Er$_2$CoGa$_8$ [P4/mmm]; r²SCAN; second-order elastic constant C$_{11}$: 171 GPa; second-order elastic constant C$_{12}$: 45.2 GPa; second-order elastic constant C$_{13}$: 49.3 GPa; second-order elastic constant C$_{33}$: 168 GPa; second-order elastic constant C$_{44}$: 48.9 GPa; second-order elastic constant C$_{66}$: 48.0 GPa
Mo$_{2}$MgO$_{4}$ [Fd$\bar{3}$m], temperature: 300, mass of: Mg, mass: 240.0; Boltzmann equation in r²SCAN+U, with Mg's mass set to 240; mean fractional linewidth ⟨Γ/ω⟩ at room temperature from the phonon BTE (r2SCAN+U, one element assigned a different mass): 0.72 %; fraction of κ$_{L}$ due to wave-like tunneling at room temperature from the r2SCAN+U Boltzmann transport equation with one element's atomic mass altered: 2.07 %; proportion of heat-carrying phonon scattering caused by 4-phonon interactions at room temperature (Peierls-Boltzmann equation, r2SCAN with a Hubbard U correction, one element assigned a different mass): 12.5 %; phonon mean free path at 50% cumulative lattice thermal conductivity at room temperature (BTE, r2SCAN+U, one element's mass changed): 127.4 nm
chalcopyrite ZnSiSb$_{2}$; HSE06, on the structure from r²SCANh, of the electrons alone, at long wavelengths; refractive index n (HSE06): 3.590; HSE06-calculated refractive-index anisotropy Δn: 0.030
ZnSr$_{2}$SbP [Cmc2$_{1}$]; HSE06 + SOC; S$_{c}$ (undoped, 300 K): -315 μV K⁻¹; S$_{c}$ (undoped, 600 K): -246 μV K⁻¹; S$_{c}$ (undoped, 900 K): -213 μV K⁻¹
Zr2TiVS8 [P-3m1], at 4 GPa; HSE06+D3(BJ); computed electronic band gap: 0.00 eV
InPtMg [I4mm]; SevenNet-l3i5 (machine-learned potential); G$_{Hill}$: 21.93 GPa; E$_{VRH}$: 61.17 GPa; elastic stiffness constant C$_{11}$: 112.1 GPa; elastic stiffness constant C$_{12}$: 103.9 GPa; elastic stiffness constant C$_{13}$: 76.25 GPa; elastic stiffness constant C$_{33}$: 136.4 GPa
NiLa$_{2}$Sb$_{2}$ [P6$_{3}$/mmc]; r²SCAN+rVV10; computed electronic band gap: 0.00 eV
Pt$_{7}$Mg [Fm$\bar{3}$m]; Eliashberg theory (on r²SCAN's linear response, with PBEsol's spin-orbit correction); electron–phonon coupling constant times mean square phonon energy: 80 meV²; α²F-weighted log-average phonon energy from r2SCAN, including any correction for SOC: 11.5 meV
Ca2SnI6 [P-31m]; r²SCAN+rVV10 (remark: without LO-TO splitting); highest Γ-point phonon frequency: 194 1/cm
Ag$_{3}$NaF$_{6}$ [Amm2]; HSE; computed electronic band gap: 0.54 eV
Sc$_{3}$S$_{4}$ [I4/mmm], -0.8% (100) biaxial strain; PET-MAD-S 1.6 (machine-learned potential); strain energy per atom: 1.702 meV per atom; ⟨σ$_{∥}$⟩ (tension positive): -1.742 GPa
stannite HgCu$_{2}$SiTe$_{4}$, +2% strain applied along the [100] axis; HSE; computed lowest direct bandgap: 0.780 eV; strain energy per atom: 1.502 meV per atom; stress along the uniaxial loading direction (positive for tension): 0.593 GPa
Rb2NaUCl8 [P2/m]; r²SCAN+U; computed electronic band gap: 1.18 eV
BiCa$_{3}$O$_{6}$ [R$\bar{3}$]; r²SCAN; maximum local moment m$_{max}$: 0.17 μ_B; saturation magnetization: 0.08 T; absolute DOS spin polarization at E$_{F}$: 100 %; energy of the lowest non-ferromagnetic order relative to the ferromagnetic state: 11 meV per magnetic atom
Mn$_{3}$AsO$_{8}$H$_{4}$ [Pnma]; r²SCAN+U; n(Mn 3d) per atom summed over filled states: 5.1; Mn 3d-band center vs. VBM (occupied states): -2.84 eV; n(H 1s) per atom summed over filled states: 0.3; H 1s-band center vs. VBM (occupied states): -7.29 eV; n(As 4s) per atom summed over filled states: 0.5; As 4s-band center vs. VBM (occupied states): -9.87 eV
ScYSi$_{2}$ [Amm2]; r²SCAN; n(Y 4d) per atom summed over filled states: 2.3; E$_{F}$-referenced center of mass of the occupied Y 4d partial DOS: -2.35 eV; n(Sc 3d) per atom summed over filled states: 1.9; E$_{F}$-referenced center of mass of the occupied Sc 3d partial DOS: -1.66 eV; n(Si 3p) per atom summed over filled states: 3.0; E$_{F}$-referenced center of mass of the occupied Si 3p partial DOS: -3.18 eV
GaPd$_{4}$La$_{2}$Si$_{3}$ [P$\bar{4}$m2]; r²SCAN; ε$_{2}$^inter(0.5 eV): 90; ε$_{2}$^inter(0.75 eV): 47; ε$_{2}$^inter(1 eV): 27; ε$_{2}$^inter(1.25 eV): 20; ε$_{2}$^inter(1.5 eV): 16; ε$_{2}$^inter(2 eV): 12
ZnSe (zinc monoselenide); revPBE; elastic stiffness constant C$_{33}$: 74.5 GPa; elastic stiffness constant C$_{44}$: 35.5 GPa; elastic stiffness constant C$_{66}$: 35.5 GPa [experimental value: C44 = 39.84 GPa (zinc blende)]
SbAsO4 [I41/a]; LDA (remark: doubtful: it includes the strain energy of another functional's geometry); ΔH$_{f}$: -1.46 eV per atom
SnAl$_{5}$Fe$_{4}$Mn$_{2}$ [Imm2]; r²SCAN; ΔH$_{f}$: -0.06 eV per atom
IrSnS [P2$_{1}$/c]; r²SCAN; average vibrational frequency of the tin atoms: 159 1/cm; average vibrational frequency of the iridium atoms: 135 1/cm; average vibrational frequency of the sulfur atoms: 280 1/cm
L21 Au$_{2}$MnIn, at the lattice parameters of MgMnAu$_{2}$; LDA; computed electronic band gap: 0.00 eV
Nb$_{8}$Li$_{7}$O$_{24}$ [P1]; HSE; maximum magnitude of the atomic-sphere moment μ(O): 0.77 μ_B
Y$_{2}$OS$_{2}$ [P2$_{1}$/c], sulfur vacancy defect (Vac$_{\mathrm{S}}$), crystallographic site 4e at (0.42, 0.22, 0.47), synthesis conditions most favoring the defect; r²SCAN with HSE06 band edges (remark: further charges may be stable); formation energy with the Fermi level at midgap: 0.53 eV